At the DFT (PBEsol) level, Ga₂AlSb₃ in I4̄m2, tetragonal (+3.6% uniaxial strain parallel to [100]) (remark: without LO-TO splitting) shows a highest Γ-point phonon frequency of 318 cm^-1. At the hybrid DFT (HSE06) level, a Zn-on-S antisite in ZnSc₂S₄ thiospinel shows a trap level Et − Ev (+2/+1) of 1.50 eV, a trap depth Ec − Et (+2/+1) of 0.07 eV, a trap level Et − Ev (+1/0) of 1.55 eV and a trap depth Ec − Et (+1/0) of 0.02 eV. At the PBEsol+DMFT level, MoSi in P4/nmm, tetragonal (lattice fixed to that of MoAl) shows a calculated electronic band gap of 0.0 eV. According to DFT (r2SCAN), Ir3S4 in C2/m has a calculated band gap with SOC of 0.00 eV. According to DFT (r2SCAN), RbRhUS₃ in Cmcm, orthorhombic has a shortest Rh–S distance of 2.32 Å, a shortest U–S distance of 2.69 Å and a shortest Rb–S distance of 3.37 Å. At the r2SCAN+rVV10 level, Cu₂WSe₄ in I4̄2m, tetragonal shows an E_exf per unit area of 20.3 meV/Å², an exfoliation energy E_exf of 88 meV per atom and an ionization potential of the 2D sheet of 5.40 eV. At the r2SCAN+rVV10 shifted to the HSE06 gap level, Ga2Se2S in I41md shows a long-wavelength index of refraction of 2.34, a clamped-ion dielectric permittivity ε(∞) of 5.46, a RI at 589 nm of 2.47, a long-wavelength refractive-index anisotropy of 0.002, a birefringence at 589 nm of 0.020 and an Abbe number Vd of 13. According to DFT (r2SCAN), Ca₃AgAu in Pm, monoclinic has a ρλ figure of merit along the worst transport axis of 31.6 ×10⁻¹⁶ Ω m².